Within r²SCAN+U, Ba2YFe3O8 (space group P4/mmm) (at 600 K) is found to have a median MFP of heat-carrying phonons of 6.2 nm, a median phonon group velocity (heat-carrying modes) of 3.0 km/s and a thermal-conductivity-weighted median phonon lifetime of 2.3 ps.
orthorhombic ruthenium diboride (600 K) was studied in r2SCAN, where its median MFP of heat-carrying phonons equals 29 nm, its median phonon group velocity (heat-carrying modes) equals 3.7 km/s and its thermal-conductivity-weighted median phonon lifetime equals 7.7 ps.